trigonal YCrTeO6 in P-31c, #163; r²SCAN+U shifted to the HSE06 gap; n(0) 1.93; ε_inf 3.74; refractive index at 589 nm 1.97; optical anisotropy Δn in the long-wavelength limit 0.083; optical anisotropy Δn (589 nm) 0.092; Vd 40
half-Heusler HfCoSb; B3LYP; polycrystalline shear modulus G 82.8 GPa; isotropic Young's modulus 208 GPa; polycrystalline Poisson's ratio ν 0.255; second-order elastic constant C11 272 GPa; second-order elastic constant C12 75.8 GPa; second-order elastic constant C13 75.8 GPa; vs measured: Young's modulus 192 GPa (half-Heusler, polycrystal, spark plasma sintered, PEM)
monoclinic Sr2PdAl2 in C2/c, #15; r²SCAN with the coupling to phonons; Sommerfeld coefficient γ (r2SCAN, SOC-corrected where applicable) 8.13 mJ/(mol K²)
monoclinic SrSnSe2 in Cm, #8; hybrid DFT (HSE06); calculated direct band gap 0.816 eV; directional harmonic mean hole mass ⟨1/mh*⟩⁻¹ 0.154 m_0
Sr6SbAs2I3 in C2/m; r²SCAN+rVV10; formation energy -1.66 eV atom⁻¹
trigonal Rb3Ag2CaF9 in P-3m1, #164; r²SCAN shifted to the HSE06 gap; n(0) 2.82; ε_inf 7.97; optical anisotropy Δn in the long-wavelength limit 0.897; optical anisotropy Δn (589 nm) 2.232; lowest photon energy with direct absorption coefficient α_dir ≥ 1 μm⁻¹ 0.76 eV; calculated absorption onset relative to the band gap 0.00 eV
monoclinic Mg2Cd2Te3Se in C2, #5; r²SCAN+rVV10; formation energy -0.84 eV atom⁻¹
hexagonal Zr6Si2B in P-62m, #189; DFT (r2SCAN); G 79.3 GPa; Young modulus 198 GPa; Poisson's ratio 0.25; ρ_calc 6.05 g/cc; modulus of hydrostatic compression 132 GPa; universal anisotropy index A^U 0.07